r2SCAN+rVV10 run on intermetallic Ti2Zn3Al3 [Pmmm, no. 47] finished: bulk modulus B = 118 GPa
r2SCAN+rVV10 run on RbBi2Cl7 (rubidium bismuth chloride) [Cmmm, no. 65] finished: ΔE_hull = 57 meV atom⁻¹, atomization energy per atom = 2.94 eV/atom, crystal density = 3.94 g/cm³, heat of formation with spin-orbit effects included = -1.339 eV/atom
r²SCAN run on intermetallic Mg3Au8 [C2/m, no. 12] finished: colour parameter L* = 88, colour parameter a* = 1, b* value = 15, CIE 1976 a,b chroma = 15
r2SCAN + SOC run on ordered Ba0.5Sr0.5ZnOTe [P3m1, no. 156] finished: energy separation of the spin-split valence bands = 0.00 meV, SOC-induced conduction-band spin splitting = 5 meV, coefficient α of the linear-in-k spin splitting in the conduction band = 0.30 eV Å
r²SCAN run on Ti6Pb2O (titanium lead oxide) [P-3m1, no. 164] finished: EFG Vzz (Ti) = -3.60 ×10²¹ V/m², electric field gradient asymmetry η at the titanium nucleus = 0.71, unsigned quadrupole coupling constant (QCC) of Ti = 21.5 MHz, maximum titanium nuclear quadrupole resonance (NQR) frequency = 4.36 MHz, EFG Vzz (Pb) = -2.24 ×10²¹ V/m², electric field gradient asymmetry η at the lead nucleus = 0.10
r²SCAN run on intermetallic NiPd7Pt4 [P-3m1, no. 164] finished: bulk modulus B = 210 GPa
r2SCAN+rVV10 with HSE06 band edges run on FeNi3 (111) (Pm-3m) on SnSb2Te4 (0001) (R-3m) (remark: this method failed a lab check: a barrier's change between two metals on one substrate) finished: barrier height ΦBn = -0.24 eV, barrier height ΦBp = 0.46 eV
r²SCAN run on Ag2NiO3 (silver nickel oxide) [P-3m1, no. 164] finished: TC = 432 K, MFA critical temperature Tc = 544 K, Weiss temperature θW = -185 K, spin-wave bandwidth = 710 meV
r²SCAN run on Au3Cd2AsO6 [C2/m, no. 12], with the lattice vectors of Ag3Cd2AsO6 finished: mean NN distance = 1.990 angstrom, mean distance between the gold site and the 2 closest atoms = 2.079 angstrom
r2SCAN+rVV10 run on La8SnSb3Te4 [R-3m, no. 166] finished: EFG Vzz (Sn) = 1.19 ×10²¹ V/m², electric field gradient asymmetry η at the tin nucleus = 0.00, EFG Vzz (Sb) = 1.85 ×10²¹ V/m², electric field gradient asymmetry η at the antimony nucleus = 0.60, unsigned quadrupole coupling constant (QCC) of Sb = 24.3 MHz, maximum antimony nuclear quadrupole resonance (NQR) frequency = 6.86 MHz
r²SCAN run on CaYSbO [P4/nmm] finished: volume per atom = 22.5 Å^3/atom
vdW-DF3-opt1 run on Sc5SiS5 [C2/m, no. 12] finished: electronic DOS in a window of about ±0.4 eV centered on the Fermi energy = 0.230 states/eV per atom
r²SCAN run on CsCl-type SmCd finished: reflectance trough wavelength = 430 nm, R at the reflectance dip = 44 %
r2SCAN+rVV10 run on Ba3Cu2Zn2As4 (barium copper zinc arsenide) [P-3m1, no. 164] finished: colour parameter L* = 71, colour parameter a* = -1, b* value = 6, CIE 1976 a,b chroma = 7
r²SCAN run on Sr2AuZn [Amm2] finished: bulk modulus B = 33 GPa
r²SCAN run on Ir2O3 (iridium oxide) [P-1, no. 2] finished: ΔHf = -0.74 eV/atom
r²SCAN run on Sr2InIrO6 double perovskite (011), terminated by O over Sr finished: work function φ = 4.43 eV
G0W0 from r2SCAN run on AlO(NO3) [F-43m, no. 216] finished: minimum direct G0W0 band gap (r2SCAN starting point) = 5.02 eV, r2SCAN-based G0W0 direct–fundamental gap difference = 0.04 eV
r2SCAN+rVV10 run on C8H8OS2 [P21, no. 4] finished: electron effective mass me* along the b direction = 3.6 m0, electron mass 2° off the c-axis = 5.4 m0
r²SCAN run on CuCoS4 (copper cobalt sulfide) [P21/c, no. 14] finished: worst-axis resistivity scaling figure of merit ρ0 × λ = 29.6 ×10⁻¹⁶ Ω m², charge-current spin polarization Pj = 51 %
SCAN+rVV10 run on AuSH [P-1, no. 2] finished: computed band gap = 0.93 eV
r²SCAN run on Sr2Ca2Ni3C5 (strontium calcium nickel carbide) [C2/m, no. 12] finished: shear modulus = 32.7 GPa, E = 86.4 GPa, Poisson's ratio = 0.32, crystal density = 4.13 g/cm³, bulk modulus = 80.0 GPa, AU = 2.6
r²SCAN run on Li3VO4 (lithium vanadium oxide) [P2/c, no. 13], with the lattice vectors of Li3NbO4 finished: conduction-band effective mass = 3.45 m0
r2SCAN with HSE06 band edges run on Bi3SbO7 [P-1, no. 2], point defect Bi_i finished: E(3+/+) - E_VBM = 2.38 eV, E_CBM - E(3+/+) = 1.15 eV